Computed values

DFT-r2SCAN gives Mo<sub>8</sub>V<sub>3</sub>W (Immm) a distance to the convex hull of 0.0 meV/atom, an E<sub>coh</sub> of 5.69 eV atom⁻¹, an electronic density of states at the Fermi level N(E<sub>F</sub>) of 0.54 per eV per atom, a Sommerfeld parameter γ from the bare DOS at E<sub>F</sub> of 15.1 mJ/(mol K²), a density of 10.17 g/cm³ and a formation energy per atom including spin-orbit coupling of -0.106 eV atom⁻¹. DFT-r2SCAN gives Mg<sub>2</sub>SrZn<sub>2</sub> (I4/mmm) a distance to the convex hull of 0.0 meV/atom, an E<sub>coh</sub> of 1.81 eV atom⁻¹, an electronic density of states at the Fermi level N(E<sub>F</sub>) of 0.54 per eV per atom, a Sommerfeld parameter γ from the bare DOS at E<sub>F</sub> of 6.40 mJ/(mol K²) and a density of 3.70 g/cm³.